When MnPdRhSe4 (Cm) is calculated with r2SCAN, the nearest-neighbour Rh–Se distance is 2.48 Å, the nearest-neighbour Pd–Se distance is 2.52 Å and the nearest-neighbour Mn–Se distance is 2.58 Å. We ran r2SCAN on Sc2C (Cmcm) and found that its unscreened free-carrier plasma energy ħω_p is 1.94 eV, its smallest eigenvalue of the unscreened plasma frequency tensor is 1.31 eV, its energy of the lowest plasmon mode is 11.84 eV, its opaque-surface solar absorptance α$_{sol}$ is 59 %, its visible light transmittance of a 10 nm film is 38 % and its hyperbolic spectral bandwidth Δ(ħω) is 0.00 eV. When LiVPtCd (F-43m) is calculated with TM, the hole eff. mass (directional harmonic avg.) is 0.267 m0. When monoclinic Mn$_3$O$_2$F$_4$ (#12) is calculated with r2SCAN+U, the energy above the hull (EAH) is 44 meV per atom and the ρ is 4.32 g/cm3. When triclinic Sm$_3$(BO$_3$)S$_3$ (#2) is calculated with r2SCAN, the E$_{form}$ is -2.88 eV per atom. We ran r2SCAN on orthorhombic Ti$_4$Mn$_3$Cu (#47) and found that its atomic volume is 14.5 Å3/atom. We ran r2SCAN+rVV10 on cubic Cs$_2$SCl$_6$ (#225) and found that its atomic volume is 28.8 Å3/atom. We ran r2SCAN+rVV10 on tetragonal Li$_3$MgRe$_2$Pd$_{18}$ (#107) (remark: doubtful: it includes the strain energy of another functional's geometry) and found that its E$_{form}$ is -0.13 eV per atom.